First-principles data

formula	symmetry	system	theory	result
ordered Ga0.6Al0.4As0.6P0.4	Cm	[001], [010] shear strain component = +1.5%	HSE	theoretical lowest direct bandgap 2.155 eV; strain energy 0.959 meV atom⁻¹; shear stress τ 0.935 GPa
Ga2P4Sr3	C2/c	p-type carriers	HSE06 + spin-orbit coupling	thermoelectric power (TEP) at 900 K with doping of 1e+18 per cubic centimetre 561 uV/K; thermoelectric power (TEP) at 900 K with doping of 1e+19 per cubic centimetre 365 uV/K; thermoelectric power (TEP) at 900 K with doping of 1e+20 per cubic centimetre 186 uV/K; thermoelectric power (TEP) at 900 K with doping of 1e+21 per cubic centimetre 80 uV/K
cubic Y2O3	Ia-3	Al on Y's site next to Hf on Y's site	HSE	binding energy of the complex (positive = bound) for Al_Y^{•} + Hf_Y^{•} → (Al_Y-Hf_Y)^{••} -0.02 eV; binding energy of the complex (positive = bound) for Al_Y^{×} + Hf_Y^{•} → (Al_Y-Hf_Y)^{•} 0.21 eV; binding energy of the complex (positive = bound) for Al_Y^{×} + Hf_Y^{×} → (Al_Y-Hf_Y)^{×} 0.36 eV; binding energy of the complex (positive = bound) for Al_Y′ + Hf_Y^{×} → (Al_Y-Hf_Y)′ 0.36 eV
Sr2GaVO6	Fm-3m	-	r²SCAN	low-frequency dielectric constant 58.1